PET-OMAD-S (machine-learned potential) predicts that orthorhombic KYPdO3 (Imm2) has a volume of the conventional unit cell of 164.2 Å³ and a number of formula units Z of 2.
PBE predicts that hexagonal Er3Nd5CoGa3 (P63mc) has a volume of the conventional unit cell of 644.2 Å³ and a number of atoms in the cell of 24.
PBEsol predicts that cubic K2TaNbO6 (Fm-3m) has a volume of the conventional unit cell (40 atoms) of 504.8 Å³.
PBE gives cubic Li3Pb (Fm-3m) a volume of the conventional unit cell (Z = 4) of 299.6 Å³ and a volume per atom of 18.73 Å³.
r²SCAN+D3(BJ) gives monoclinic TiPt3S3TeSe4 (Cm) a volume of the conventional unit cell (Z = 2) of 512.0 Å³ and a volume per atom of 21.33 Å³.
rVV10 gives trigonal InAl5N5As (P3m1) a volume of the conventional unit cell (12 atoms) of 159.2 Å³.
rev-vdW-DF2 gives monoclinic AlBP2 (C2/m) a volume of the conventional unit cell of 252.2 Å³ and a number of formula units Z of 4.
PET-OMat-S+D3(BJ) (machine-learned potential) predicts that tetragonal KInTe2 (I-4m2) has a volume of the conventional unit cell of 286.0 Å³ and a number of formula units Z of 2.